Simulation summary

Calculations on a (1 0 0)-oriented surface of Al$_{2}$V$_{3}$C (space group P4$_{1}$32) (outermost layer half a plane of VC, subsurface Al) with DFT-r2SCAN yield a tensile surface stress τ averaged over in-plane directions of 1.7 N/m.
With DFT-r2SCAN, we obtain for a (0 0 1)-oriented surface of GaPdY (space group Pnma) (outermost layer Ga, subsurface Pd) a tensile surface stress τ averaged over in-plane directions of 0.7 N/m.
Calculations on a (0 0 1)-oriented surface of natrite (sodium carbonate) (outermost layer half a plane of Na, subsurface O) with DFT-r2SCAN yield a tensile surface stress τ averaged over in-plane directions of 0.4 N/m.
Calculations on a (1 1 0)-oriented surface of Ru$_{2}$Mg$_{3}$ (space group P4$_{1}$32) (outermost layer half a plane of Mg, subsurface Mg, 2 Mg and 2 Ru) with DFT-r2SCAN yield a tensile surface stress τ averaged over in-plane directions of 1.2 N/m.